DFT results

According to r2SCAN+U, triclinic FeO (space group No. 2) has a cell volume V of 61.62 Å³, a number of formula units Z of 3 and a volume per atom of 10.27 Å³.
According to LDA, wurtzite AlN (space group No. 186) has a cell volume V (Z = 2) of 41.09 Å³.
At the r2SCAN+rVV10 level, rhombohedral Ca2TeI2 (space group No. 166) shows a cell volume V (hexagonal axes) of 553.5 Å³ and a number of atoms in the cell of 15.
According to r2SCAN, Mg6Bi2N (space group Fm-3m) has a cell volume V (Z = 4) of 736.3 Å³.
At the r2SCAN level, trigonal BaZnO2 (space group No. 152) shows a cell volume V (12 atoms) of 202.0 Å³.
According to PET-OMAD-S (machine-learned potential), orthorhombic In4AlP4Bi (space group No. 44) has a cell volume V (20 atoms) of 527.2 Å³.
According to r2SCAN, Y2FeGa3 (space group P63/mmc) has a cell volume V (Z = 2) of 224.9 Å³.
According to r2SCAN+rVV10, monoclinic BaCaY2F10 (space group No. 9) has a cell volume V of 1522 Å³ and a number of formula units Z of 8.
According to PBEsol, cubic CsRbV2N4 (space group No. 216) has a cell volume V of 561.8 Å³, a number of formula units Z of 4 and a volume per atom of 17.56 Å³.
At the r2SCAN level, tetragonal CrSO6 (space group No. 123) shows a cell volume V (Z = 1) of 85.98 Å³.
At the HSE06 level, Gd3AlC (space group Pm-3m) shows a cell volume V (Z = 1) of 121.7 Å³.
At the PET-OMat-S (machine-learned potential) level, monoclinic Al5As2Sb3 (space group No. 8) shows a cell volume V of 547.5 Å³ and a number of atoms in the cell of 20.
At the AM05 level, orthorhombic ScAgSTe (space group No. 25) shows a cell volume V (4 atoms) of 90.53 Å³.
At the r2SCAN level, monoclinic TaNbC (space group No. 12) shows a cell volume V of 167.5 Å³ and a number of formula units Z of 4.
According to r2SCAN, monoclinic K2CoF2Br2 (space group No. 12) has a cell volume V (Z = 2) of 316.0 Å³ and a volume per atom of 22.57 Å³.
At the PBE level, hexagonal Mg2TeSe (space group No. 187) shows a cell volume V of 95.18 Å³ and a number of formula units Z of 1.